Calculated properties

| Compound | Space group | Theory | Result |
|---|---|---|---|
| PbSrAsSbO6 | F-43m | PBEsol | volume of the unit cell (Z = 4) 532.6 Å³ |
| MgTe | No. 136 | PET-MAD-S 1.6+D3(BJ) (machine-learned potential) | volume of the unit cell (Z = 4) 276.7 Å³ |
| Cs3Rb2AuBi2 | No. 166 | PBEsol | volume of the unit cell (hexagonal axes, 24 atoms) 1044 Å³; volume per atom 43.51 Å³ |
| Mg2ZnO3 | No. 164 | PBEsol | volume of the unit cell 56.83 Å³; number of formula units Z 1 |
| InMo2O4 | P-1 | r²SCAN | volume of the unit cell 207.6 Å³; number of atoms in the cell 14; volume per atom 14.83 Å³ |
| Nb2Cr3Mo | No. 166 | r²SCAN | volume of the unit cell (hexagonal axes) 263.2 Å³; number of atoms in the cell 18 |
| Mg3ZnS2Se2 | No. 139 | PET-OMAD-S (machine-learned potential) | volume of the unit cell 294.6 Å³; number of atoms in the cell 16 |
| brannerite-type MgV2O6 | - | r²SCAN | volume of the unit cell (Z = 2) 201.8 Å³ |
| Sc3BC3 | No. 123 | r²SCAN | volume of the unit cell 86.27 Å³; number of formula units Z 1; volume per atom 12.32 Å³ |
| Ni2GeSi | P21/m | PBEsol | volume of the unit cell 99.72 Å³; number of formula units Z 2 |
| zinc-blende Si0.5Ge0.5 | - | CHGNet 0.3.0 (machine-learned potential) | volume of the unit cell (8 atoms) 177.0 Å³ |
| IrAsS | No. 29 | r²SCAN | volume of the unit cell (Z = 4) 196.3 Å³; volume per atom 16.36 Å³ |
| TiTaRuNi3 | No. 160 | HSEsol | volume of the unit cell (hexagonal axes, Z = 3) 230.9 Å³ |
| TaW | No. 35 | PBEsol | volume of the unit cell 198.4 Å³; number of atoms in the cell 12; volume per atom 16.53 Å³ |
| SrBe3O4 | No. 190 | r²SCAN | volume of the unit cell (16 atoms) 162.6 Å³; volume per atom 10.16 Å³ |
| RuV2O7 | No. 205 | r2SCAN+rVV10 | volume of the unit cell 619.2 Å³; number of atoms in the cell 40; volume per atom 15.48 Å³ |
| orthorhombic tridymite (SiO2) | No. 20 | PET-OMat-S (machine-learned potential) | volume of the unit cell (24 atoms) 375.3 Å³; volume per atom 15.64 Å³ |
| CuRh5Al9 | No. 146 | MACE-MPA-0 (machine-learned potential) | volume of the unit cell (hexagonal axes) 702.4 Å³; number of formula units Z 3 |
| KScZr2O6 | No. 25 | PBE | volume of the unit cell 145.1 Å³; number of atoms in the cell 10 |
| Mg2Cd3Te5 | I-4m2 | PET-OMat-S (machine-learned potential) | volume of the unit cell (20 atoms) 711.9 Å³ |
| Li3TaO4 | No. 12 | SevenNet-l3i5 (machine-learned potential) | volume of the unit cell 154.5 Å³; number of atoms in the cell 16 |
| Ga2AlSbAs2 | Imm2 | r²SCAN | volume of the unit cell 298.2 Å³; number of formula units Z 2; volume per atom 24.85 Å³ |
| LiNiF3 | No. 62 | r²SCAN | volume of the unit cell 197.6 Å³; number of formula units Z 4; volume per atom 9.880 Å³ |
| MnNiSn4 | No. 97 | PBEsol | volume of the unit cell (Z = 2) 223.4 Å³ |
| Hf3RhC | No. 63 | r²SCAN | volume of the unit cell 333.8 Å³; number of formula units Z 4 |
| WB4 | No. 194 | r2SCAN+D3 | volume of the unit cell 81.70 Å³; number of formula units Z 2 |
| K4Cu2PSb | No. 38 | PBEsol | volume of the unit cell 459.4 Å³; number of formula units Z 2 |
| InBeN | No. 64 | PET-MAD-S 1.6 (machine-learned potential) | volume of the unit cell 328.5 Å³; number of formula units Z 8 |
| Mg9V2O12 | No. 12 | r2SCAN+U | volume of the unit cell (46 atoms) 442.1 Å³ |
| U3Si | No. 131 | r²SCAN | volume of the unit cell 164.1 Å³; number of atoms in the cell 8; volume per atom 20.51 Å³ |
| Sb2Te3 | Immm | MACE-MPA-0 (machine-learned potential) | volume of the unit cell (Z = 4) 645.1 Å³ |
| Ba2Ni2GaP | No. 36 | r²SCAN | volume of the unit cell 576.7 Å³; number of formula units Z 4; volume per atom 24.03 Å³ |